DFT-r2SCAN run on SrNiP (space group No. 194), element: Ni finished: mean screening shift of the Ni 2p3/2 core level = -0.18 eV